{"compound": "gamma′-Co₄N", "system": "+2% axial strain in the [111] direction", "method": "PBEsol+DMFT", "linear specific heat coefficient γ [mJ/(mol K²)]": 154.40}
{"compound": "AgPtRu₂", "space_group": "Pmmm", "method": "PBEsol+DMFT", "linear specific heat coefficient γ [mJ/(mol K²)]": 13.872}
{"compound": "SnTlTi", "space_group": "P2₁/m", "method": "PBEsol+DMFT", "linear specific heat coefficient γ [mJ/(mol K²)]": 5.628}
{"compound": "CoMoTi", "space_group": "P3m1", "system": "lattice parameters set to WMoCo values", "method": "PBEsol+DMFT", "linear specific heat coefficient γ [mJ/(mol K²)]": 15.618}
{"compound": "NiCaN", "space_group": "P4/mmm", "method": "PBEsol+DMFT", "linear specific heat coefficient γ [mJ/(mol K²)]": 5.064}
{"compound": "Ta3W2Mo", "space_group": "P3m1", "method": "PBEsol+DMFT", "linear specific heat coefficient γ [mJ/(mol K²)]": 10.080}
{"compound": "Ni₆PtPd", "space_group": "P6̄m2", "system": "1:1 superlattice", "method": "PBEsol+DMFT", "linear specific heat coefficient γ [mJ/(mol K²)]": 133.68}
{"compound": "NbGeAs", "space_group": "P4/nmm", "method": "PBEsol+DMFT", "linear specific heat coefficient γ [mJ/(mol K²)]": 2.283}
{"compound": "CoNi2MgC", "space_group": "P4/mmm", "method": "PBEsol+DMFT", "linear specific heat coefficient γ [mJ/(mol K²)]": 11.220}
{"compound": "Ir₅Fe₃", "space_group": "P2/m", "method": "PBEsol+DMFT", "linear specific heat coefficient γ [mJ/(mol K²)]": 53.960}
{"compound": "InAuNi", "space_group": "Imma", "system": "-0.8% axial strain in the [010] direction", "method": "PBEsol+DMFT", "linear specific heat coefficient γ [mJ/(mol K²)]": 3.666}
{"compound": "Fe₃VTa₂", "space_group": "R3̄m", "method": "PBEsol+DMFT", "linear specific heat coefficient γ [mJ/(mol K²)]": 31.422}